Calculations on ErVS4 in I41/amd with PBEsol yield a unit cell volume (24 atoms) of 552.1 Å³.
With MEAM (force field), we obtain for TiNi4Al5 in P4/mmm (remark: doubtful: it relaxed to a cell whose proportions differ from the given one's by over 8%) a unit cell volume (Z = 1) of 129.5 Å³.
Calculations on Hf3ZrN2 in Pm with r2SCAN yield a unit cell volume of 92.94 Å³ and a number of formula units Z of 1.
With PET-OMAD-S (machine-learned potential), we obtain for B20 PtAl a unit cell volume of 115.2 Å³ and a number of formula units Z of 4.
With MACE-MPA-0 (machine-learned potential), we obtain for CrIrPd6 in P4/mmm a unit cell volume of 120.6 Å³, a number of formula units Z of 1 and a volume per atom of 15.08 Å³.
With r2SCAN+rVV10, we obtain for InI in Pm-3m a unit cell volume of 72.04 Å³ and a number of formula units Z of 1.
With PBE, we obtain for Mn5NiSnGe in Amm2 a unit cell volume of 206.7 Å³, a number of atoms in the cell of 16 and a volume per atom of 12.92 Å³.
Calculations on MoCrAl in I4mm with PBEsol yield a unit cell volume (6 atoms) of 82.74 Å³ and a volume per atom of 13.79 Å³.
Calculations on MnGaGe in P4/nmm with GAM yield a unit cell volume of 98.54 Å³ and a number of atoms in the cell of 6.
With r2SCANh, we obtain for La2AlO3N in I4mm a unit cell volume of 180.5 Å³ and a number of formula units Z of 2.
With PBE, we obtain for Fe3Sn in Pm-3m a unit cell volume (Z = 1) of 55.40 Å³.
With PET-OMat-S (machine-learned potential), we obtain for W2Pt3 in I4/mmm a unit cell volume of 156.1 Å³ and a number of atoms in the cell of 10.
With r2SCAN, we obtain for Ti4CoPd in Cmmm a unit cell volume (12 atoms) of 180.5 Å³.
Calculations on Mg2Pd3Sn2 in R3m with PBEsol yield a unit cell volume (hexagonal axes) of 380.9 Å³ and a number of formula units Z of 3.
With PBEsol, we obtain for L12 Cu3Al in Pm-3m a unit cell volume (4 atoms) of 47.79 Å³ and a volume per atom of 11.95 Å³.
With PBEsol, we obtain for AlAs (aluminum arsenide) in R-3m a unit cell volume (hexagonal axes, 6 atoms) of 108.9 Å³.